Calculated properties

We ran r2SCAN+rVV10 on cubic ordered Hg<sub>0.25</sub>Cd<sub>0.75</sub>S (space group P-43m) and found that its 50 K vibrational entropy is 16.4 J/(mol K), its 100 K vibrational entropy is 33.2 J/(mol K), its 200 K vibrational entropy is 59.0 J/(mol K), its 298 K vibrational entropy is 77.0 J/(mol K), its 600 K vibrational entropy is 110.4 J/(mol K) and its 1000 K vibrational entropy is 135.6 J/(mol K).
When norsethite barium magnesium carbonate (BaMg(CO3)2) (space group R-3c) is calculated with r2SCAN, the 50 K vibrational entropy is 21 J/(mol K), the 100 K vibrational entropy is 63 J/(mol K), the 200 K vibrational entropy is 136 J/(mol K), the 298 K vibrational entropy is 194 J/(mol K), the 600 K vibrational entropy is 322 J/(mol K) and the 1000 K vibrational entropy is 434 J/(mol K).
When Sr2ZnBiAs (space group P21/m) is calculated with r2SCAN+rVV10, the 50 K vibrational entropy is 41.0 J/(mol K), the 100 K vibrational entropy is 98.0 J/(mol K), the 200 K vibrational entropy is 174.0 J/(mol K), the 298 K vibrational entropy is 221.5 J/(mol K), the 600 K vibrational entropy is 307.5 J/(mol K) and the 1000 K vibrational entropy is 371.0 J/(mol K).
We ran r2SCAN on KZn2(BO3)Br2 (space group No. 155) and found that its 50 K vibrational entropy is 47.7 J/(mol K), its 100 K vibrational entropy is 110.7 J/(mol K), its 200 K vibrational entropy is 203.4 J/(mol K), its 298 K vibrational entropy is 269.1 J/(mol K), its 600 K vibrational entropy is 402.3 J/(mol K) and its 1000 K vibrational entropy is 510.3 J/(mol K).
We ran r2SCAN on cubic Ca<sub>8</sub>N<sub>4</sub>Se (space group F-43m) and found that its 50 K vibrational entropy is 29 J/(mol K), its 100 K vibrational entropy is 98 J/(mol K), its 200 K vibrational entropy is 239 J/(mol K), its 298 K vibrational entropy is 347 J/(mol K), its 600 K vibrational entropy is 559 J/(mol K) and its 1000 K vibrational entropy is 722 J/(mol K).
We ran r2SCAN+rVV10 on monoclinic Mn<sub>2</sub>TiTe<sub>6</sub> (manganese titanium telluride) (space group C2/m) and found that its 50 K vibrational entropy is 68.4 J/(mol K), its 100 K vibrational entropy is 164.7 J/(mol K), its 200 K vibrational entropy is 297.0 J/(mol K), its 298 K vibrational entropy is 382.5 J/(mol K), its 600 K vibrational entropy is 536.4 J/(mol K) and its 1000 K vibrational entropy is 649.8 J/(mol K).
When FeSi2 (space group Cmce) is calculated with r2SCAN, the 50 K vibrational entropy is 0.6 J/(mol K), the 100 K vibrational entropy is 6.6 J/(mol K), the 200 K vibrational entropy is 28.8 J/(mol K), the 298 K vibrational entropy is 50.1 J/(mol K), the 600 K vibrational entropy is 96.3 J/(mol K) and the 1000 K vibrational entropy is 133.2 J/(mol K). As measured, it has a standard entropy of 13.3 cal/(mol K) (β-lebeauite, 298 K).
We ran r2SCAN+U on orthorhombic BiMn<sub>2</sub>O<sub>2</sub>(PO<sub>4</sub>) (space group Pnma) and found that its 50 K vibrational entropy is 21 J/(mol K), its 100 K vibrational entropy is 65 J/(mol K), its 200 K vibrational entropy is 148 J/(mol K), its 298 K vibrational entropy is 215 J/(mol K), its 600 K vibrational entropy is 360 J/(mol K) and its 1000 K vibrational entropy is 480 J/(mol K).
When triclinic aluminum orthovanadate (AlVO4) (space group P-1) is calculated with r2SCAN, the 50 K vibrational entropy is 3.0 J/(mol K), the 100 K vibrational entropy is 16.8 J/(mol K), the 200 K vibrational entropy is 54.0 J/(mol K), the 298 K vibrational entropy is 89.4 J/(mol K), the 600 K vibrational entropy is 172.8 J/(mol K) and the 1000 K vibrational entropy is 243.0 J/(mol K).
When Th3P4-type La<sub>3</sub>Te<sub>4</sub> is calculated with r2SCAN+rVV10, the 50 K vibrational entropy is 59.5 J/(mol K), the 100 K vibrational entropy is 147.7 J/(mol K), the 200 K vibrational entropy is 259.0 J/(mol K), the 298 K vibrational entropy is 326.9 J/(mol K), the 600 K vibrational entropy is 448.0 J/(mol K) and the 1000 K vibrational entropy is 536.9 J/(mol K).
When trigonal AgInP<sub>2</sub>Se<sub>6</sub> (space group P-31c) is calculated with r2SCAN+rVV10, the 50 K vibrational entropy is 69 J/(mol K), the 100 K vibrational entropy is 161 J/(mol K), the 200 K vibrational entropy is 293 J/(mol K), the 298 K vibrational entropy is 381 J/(mol K), the 600 K vibrational entropy is 548 J/(mol K) and the 1000 K vibrational entropy is 673 J/(mol K).
We ran r2SCAN on RuSeS (space group P213) and found that its 50 K vibrational entropy is 2.4 J/(mol K), its 100 K vibrational entropy is 14.4 J/(mol K), its 200 K vibrational entropy is 45.0 J/(mol K), its 298 K vibrational entropy is 69.6 J/(mol K), its 600 K vibrational entropy is 118.2 J/(mol K) and its 1000 K vibrational entropy is 155.7 J/(mol K).
We ran r2SCAN on hexagonal Mg<sub>3</sub>(BO<sub>3</sub>)(OH)<sub>3</sub> (space group P6<sub>3</sub>/m) and found that its 50 K vibrational entropy is 3 J/(mol K), its 100 K vibrational entropy is 22 J/(mol K), its 200 K vibrational entropy is 90 J/(mol K), its 298 K vibrational entropy is 159 J/(mol K), its 600 K vibrational entropy is 322 J/(mol K) and its 1000 K vibrational entropy is 463 J/(mol K).
We ran r2SCAN on fcc actinium (Ac) and found that its 50 K vibrational entropy is 20.9 J/(mol K), its 100 K vibrational entropy is 36.8 J/(mol K), its 200 K vibrational entropy is 53.7 J/(mol K), its 298 K vibrational entropy is 63.6 J/(mol K), its 600 K vibrational entropy is 81.0 J/(mol K) and its 1000 K vibrational entropy is 93.8 J/(mol K).
When rock-salt CaSe (space group Fm-3m) is calculated with r2SCAN+rVV10, the 50 K vibrational entropy is 6.0 J/(mol K), the 100 K vibrational entropy is 22.6 J/(mol K), the 200 K vibrational entropy is 50.2 J/(mol K), the 298 K vibrational entropy is 68.6 J/(mol K), the 600 K vibrational entropy is 102.6 J/(mol K) and the 1000 K vibrational entropy is 127.8 J/(mol K). Experiment gives it a standard entropy of 69 J/(mol K) (cubic).
We ran r2SCAN on hexagonal Hf<sub>3</sub>GeN<sub>2</sub> (space group P6<sub>3</sub>/mmc) and found that its 50 K vibrational entropy is 15.6 J/(mol K), its 100 K vibrational entropy is 54.0 J/(mol K), its 200 K vibrational entropy is 117.6 J/(mol K), its 298 K vibrational entropy is 165.0 J/(mol K), its 600 K vibrational entropy is 260.4 J/(mol K) and its 1000 K vibrational entropy is 334.2 J/(mol K).
When wurtzite aluminium antimonide (AlSb) (space group P6<sub>3</sub>mc) is calculated with r2SCAN+rVV10, the 50 K vibrational entropy is 9.0 J/(mol K), the 100 K vibrational entropy is 23.4 J/(mol K), the 200 K vibrational entropy is 47.4 J/(mol K), the 298 K vibrational entropy is 64.6 J/(mol K), the 600 K vibrational entropy is 97.8 J/(mol K) and the 1000 K vibrational entropy is 122.8 J/(mol K). Experimentally, AlSb (zincblende, F-43m) has a standard entropy of 65 J/(mol K) (298.15 K).
We ran r2SCAN on cubic Cs<sub>2</sub>Sr<sub>2</sub>(CO<sub>3</sub>)<sub>3</sub> (space group I2<sub>1</sub>3) and found that its 50 K vibrational entropy is 62 J/(mol K), its 100 K vibrational entropy is 163 J/(mol K), its 200 K vibrational entropy is 310 J/(mol K), its 298 K vibrational entropy is 411 J/(mol K), its 600 K vibrational entropy is 626 J/(mol K) and its 1000 K vibrational entropy is 808 J/(mol K).
When orthorhombic Zn<sub>2</sub>NI (space group Pnma) is calculated with r2SCAN, the 50 K vibrational entropy is 27.2 J/(mol K), the 100 K vibrational entropy is 62.8 J/(mol K), the 200 K vibrational entropy is 110.0 J/(mol K), the 298 K vibrational entropy is 142.0 J/(mol K), the 600 K vibrational entropy is 205.6 J/(mol K) and the 1000 K vibrational entropy is 255.2 J/(mol K).
When tetragonal CoGa<sub>2</sub>Se<sub>4</sub> (cobalt gallium selenide) (space group I-4) is calculated with r2SCAN, the 50 K vibrational entropy is 30.1 J/(mol K), the 100 K vibrational entropy is 87.5 J/(mol K), the 200 K vibrational entropy is 181.3 J/(mol K), the 298 K vibrational entropy is 245.0 J/(mol K), the 600 K vibrational entropy is 363.3 J/(mol K) and the 1000 K vibrational entropy is 451.5 J/(mol K).
When alpha-IrSn<sub>4</sub> is calculated with r2SCAN, the 50 K vibrational entropy is 29.0 J/(mol K), the 100 K vibrational entropy is 83.0 J/(mol K), the 200 K vibrational entropy is 158.5 J/(mol K), the 298 K vibrational entropy is 206.5 J/(mol K), the 600 K vibrational entropy is 292.0 J/(mol K) and the 1000 K vibrational entropy is 355.5 J/(mol K).
When triclinic AlPSeS<sub>3</sub> (space group P1) is calculated with r2SCAN, the 50 K vibrational entropy is 18.0 J/(mol K), the 100 K vibrational entropy is 52.2 J/(mol K), the 200 K vibrational entropy is 112.8 J/(mol K), the 298 K vibrational entropy is 159.6 J/(mol K), the 600 K vibrational entropy is 254.4 J/(mol K) and the 1000 K vibrational entropy is 328.8 J/(mol K).
When orthorhombic Bi2Se3 (space group Pnma) is calculated with r2SCAN+rVV10, the 50 K vibrational entropy is 46.0 J/(mol K), the 100 K vibrational entropy is 104.5 J/(mol K), the 200 K vibrational entropy is 181.5 J/(mol K), the 298 K vibrational entropy is 229.5 J/(mol K), the 600 K vibrational entropy is 315.5 J/(mol K) and the 1000 K vibrational entropy is 379.0 J/(mol K). Measurements on Bi2Se3 (R-3m) find a standard entropy of 57.3 cal/(mol K) (298 K).
When rhombohedral Cs<sub>3</sub>In<sub>2</sub>Cl<sub>9</sub> (cesium indium chloride) (space group R-3c) is calculated with r2SCAN+rVV10, the 50 K vibrational entropy is 111 J/(mol K), the 100 K vibrational entropy is 258 J/(mol K), the 200 K vibrational entropy is 458 J/(mol K), the 298 K vibrational entropy is 589 J/(mol K), the 600 K vibrational entropy is 827 J/(mol K) and the 1000 K vibrational entropy is 1004 J/(mol K).
We ran r2SCAN on monoclinic Pt<sub>6</sub>Si<sub>5</sub> (platinum silicide) (space group P2<sub>1</sub>/m) and found that its 50 K vibrational entropy is 44 J/(mol K), its 100 K vibrational entropy is 125 J/(mol K), its 200 K vibrational entropy is 257 J/(mol K), its 298 K vibrational entropy is 352 J/(mol K), its 600 K vibrational entropy is 534 J/(mol K) and its 1000 K vibrational entropy is 671 J/(mol K).
We ran r2SCAN+U+rVV10 on CoTeO4 (space group P2/m) and found that its 50 K vibrational entropy is 8.4 J/(mol K), its 100 K vibrational entropy is 27.0 J/(mol K), its 200 K vibrational entropy is 69.0 J/(mol K), its 298 K vibrational entropy is 108.0 J/(mol K), its 600 K vibrational entropy is 195.6 J/(mol K) and its 1000 K vibrational entropy is 268.2 J/(mol K).
When orthorhombic perovskite calcium zirconium sulfide (CaZrS3) is calculated with r2SCAN, the 50 K vibrational entropy is 13.0 J/(mol K), the 100 K vibrational entropy is 46.5 J/(mol K), the 200 K vibrational entropy is 108.0 J/(mol K), the 298 K vibrational entropy is 151.5 J/(mol K), the 600 K vibrational entropy is 235.0 J/(mol K) and the 1000 K vibrational entropy is 297.5 J/(mol K).
When orthorhombic ordered Mg<sub>0.75</sub>Hg<sub>0.25</sub>O (space group Cmmm) is calculated with r2SCAN, the 50 K vibrational entropy is 2.6 J/(mol K), the 100 K vibrational entropy is 9.8 J/(mol K), the 200 K vibrational entropy is 27.0 J/(mol K), the 298 K vibrational entropy is 42.0 J/(mol K), the 600 K vibrational entropy is 73.2 J/(mol K) and the 1000 K vibrational entropy is 97.8 J/(mol K).
We ran r2SCAN+U on monoclinic Na<sub>2</sub>FeF<sub>5</sub> (sodium iron fluoride) (space group C2/c) and found that its 50 K vibrational entropy is 16.8 J/(mol K), its 100 K vibrational entropy is 58.4 J/(mol K), its 200 K vibrational entropy is 140.8 J/(mol K), its 298 K vibrational entropy is 204.8 J/(mol K), its 600 K vibrational entropy is 332.8 J/(mol K) and its 1000 K vibrational entropy is 432.0 J/(mol K).
When tetragonal TaMoN (tantalum molybdenum nitride) (space group P4/nmm) is calculated with r2SCAN, the 50 K vibrational entropy is 3.3 J/(mol K), the 100 K vibrational entropy is 16.8 J/(mol K), the 200 K vibrational entropy is 44.7 J/(mol K), the 298 K vibrational entropy is 66.9 J/(mol K), the 600 K vibrational entropy is 113.7 J/(mol K) and the 1000 K vibrational entropy is 150.3 J/(mol K).
When rhombohedral YBi<sub>2</sub>FeO<sub>6</sub> (yttrium bismuth iron oxide) (space group R3) is calculated with r2SCAN+U, the 50 K vibrational entropy is 29 J/(mol K), the 100 K vibrational entropy is 78 J/(mol K), the 200 K vibrational entropy is 175 J/(mol K), the 298 K vibrational entropy is 252 J/(mol K), the 600 K vibrational entropy is 410 J/(mol K) and the 1000 K vibrational entropy is 533 J/(mol K).
We ran r2SCAN on trigonal SrAl<sub>2</sub>H<sub>2</sub> (strontium aluminum hydride) (space group P-3m1) and found that its 50 K vibrational entropy is 9.5 J/(mol K), its 100 K vibrational entropy is 31.0 J/(mol K), its 200 K vibrational entropy is 70.0 J/(mol K), its 298 K vibrational entropy is 100.5 J/(mol K), its 600 K vibrational entropy is 167.5 J/(mol K) and its 1000 K vibrational entropy is 224.5 J/(mol K).